compound  symmetry  method  electronic heat capacity coefficient γ [mJ/(mol K²)]
Ni4Se  P-421c  PBEsol+DMFT  9.745